Simulation summary

According to r2SCAN meta-GGA, cubic PbTe₂ (Pa-3) has a volume of the conventional unit cell of 464.2 Å³, a number of formula units Z of 4 and a volume per atom of 38.68 Å³.

According to r2SCANh, Eu2CoSi2O7 (P-421m) has a volume of the conventional unit cell of 329.8 Å³, a number of formula units Z of 2 and a volume per atom of 13.74 Å³.

At the r2SCAN+rVV10 level, orthorhombic RbFe₂Se₃ (Cmcm) shows a volume of the conventional unit cell (24 atoms) of 621.8 Å³.

At the r2SCAN+D3(BJ) level, monoclinic ruthenium diselenide (RuSe₂) (C2/m) shows a volume of the conventional unit cell of 474.5 Å³ and a number of formula units Z of 8.